Computed values

V4Ga5Al (space group P4/m)
functional: r²SCAN
V 3d electron count per atom (filled states): 4.0
vanadium 3d band centre (filled states only, Fermi level at zero): -1.76 eV
Ga 4s electron count per atom (filled states): 1.0
gallium 4s band centre (filled states only, Fermi level at zero): -7.20 eV
Ga 4p electron count per atom (filled states): 2.3
gallium 4p band centre (filled states only, Fermi level at zero): -4.17 eV

(100)-oriented YPdSi2 surface (space group Pnma), half a layer of Pd termination above Y
functional: r²SCAN
specific surface energy: 1.5 J/m2

C15H15NO2 (space group P-1)
functional: r2SCAN+rVV10
bandgap pressure coefficient α_P: -7.2 meV/GPa
calculated change in band gap per unit volumetric strain: 0.09 eV
calculated direct band gap deformation potential ∂E_g,dir/∂ln V: 0.08 eV
hydrostatic bulk modulus: 12.5 GPa

BaRhZnGa (space group R3m)
functional: r²SCAN
real part of the dielectric function at 633 nm: -3.3
ε_2 at 633 nm: 11

Os2Si3 (space group Pbcn)
functional: r2SCANh
calculated smallest direct gap: 1.43 eV
experiment: band gap = 2.3 eV (Ru2Si3 type, orthorhombic, 300 K, direct)

P42/mnm FeF2(001) grown on P-4m2 InGaSb2(001) [zincblende (100)]
functional: r2SCAN+rVV10
work per unit area to separate the interface into two free surfaces: 0.85 J/m2
shortest nearest-neighbour distance across the interface: 2.31 Å
interface dipole (ID): -0.21 eV

Ti3FeAl4 (space group P4/mmm)
functional: GGA-PBEsol
elastic constant C33: 166.3 GPa
elastic constant C44: 122.2 GPa
Poisson's ratio (Hill): 0.250
polycrystalline P-wave velocity: 7.376 km/s
polycrystalline shear wave velocity: 4.260 km/s
Debye temperature from elastic constants: 574.8 K

UTeO5 (space group Pbcm)
functional: r2SCAN+rVV10
in-plane m_e*: 21 mₑ
electron density-of-states effective mass: 34 mₑ
CB effective density of states at 300 K: 5.1e+21 cm⁻³
energy separation to the next conduction band: 0.00 eV
hole eff. mass: 2.3 mₑ
intralayer hole effective mass: 2.2 mₑ